Calculated properties

Q: What does r2SCAN meta-GGA give for the (110) surface plane of c-BP (terminated by BP over BP)?
A: The surface formation energy is 2.10 J m-2.

Q: What does r2SCAN meta-GGA give for the (114) surface plane of ordered BeTe0.75Se0.25 [P-4m2, tetragonal] (terminated by Be4Te3Se over Be4Te3Se)?
A: The perpendicular relaxation of the outermost tellurium atoms away from the slab's central plane is 0.21 Å and the perpendicular relaxation of the outermost selenium atoms away from the slab's central plane is -0.07 Å.

Task: estimate the r²SCAN+rVV10 result for the (011) surface plane of NaB3H8 [Pmn21, orthorhombic].
Answer: surface formation energy 0.19 J m-2

Q: What does r²SCAN+rVV10 give for NiZrSnSe3 [Cmcm]?
A: The first-neighbor distance r(Ni–Se) is 2.41 Å, the first-neighbor distance r(Zr–Se) is 2.66 Å and the first-neighbor distance r(Ni–Sn) is 2.73 Å.

Q: What does r2SCAN meta-GGA give for MoRh7 [P-6m2]?
A: The density is 12.19 g cm⁻³, the energy relative to competing phases is 63 meV per atom, the E_coh is 5.55 eV per atom and the density of states at the Fermi level is 1.18 per eV per atom.

Q: What does WC give for YSe2 [Immm, orthorhombic] (remark: doubtful: it includes the strain energy of another functional's geometry)?
A: The ΔHf is -1.67 eV per atom.

Task: estimate the r2SCAN meta-GGA result for Ti2InC [P63/mmc, hexagonal] ((10-10) in-plane biaxial strain of +1.2%).
Answer: V/N 15.3 Å^3/atom

Q: What does r²SCAN+rVV10 give for Fr2NaEuI6 [Fm-3m, cubic]?
A: The ΔHf is -1.56 eV per atom.

Task: estimate the HSE06 hybrid DFT result for an Ag interstitial defect in Sr–Ti–O glass (20 at.% Sr, 20 at.% Ti and 60 at.% O) (mean across sites) (remark: this method failed its lab check; a learned potential made the glass).
Answer: (-/0) defect level above the top of the valence band 3.94 eV, (-/0) defect level below the bottom of the conduction band 0.86 eV, (-/+) defect level above the top of the valence band 3.95 eV and (-/+) defect level below the bottom of the conduction band 0.86 eV

Task: estimate the MACE-MPA-0 (machine-learned potential) result for AgAlGeO4 [I-4, tetragonal].
Answer: ΔHf -1.90 eV per atom

Task: estimate the r²SCAN+rVV10 result for rutile ruthenium dioxide (100)/monoclinic barium bismuthate (111).
Answer: shortest nearest-neighbour distance across the interface 1.90 Å and interface dipole 1.00 eV

Q: What does r2SCAN meta-GGA give for SrCaS2O8 [R-3, rhombohedral] (uniaxial [0001] strain of -1.6%)?
A: The CBM effective mass is 0.49 m0.